Computed values

LiBaMgAlSiN4(100) (space group P42, #77) by r2SCAN+rVV10 -> surface ionisation energy 2.31 eV